First-principles data

Formula & Symmetry & Case & Method & Energy cost of swapping two nearby atoms [eV] \\
\hline
hafnium phosphide Hf$_{3}$P$_{2}$ & Pnma & paired Hf-on-P and P-on-Hf antisites, charge: 0 & r2SCAN & 5.53 \\
scandium chromium germanide ScCr$_{6}$Ge$_{6}$ & Amm2 & paired Cr-on-Ge and Ge-on-Cr antisites, charge: 0 & r2SCAN & 2.01 \\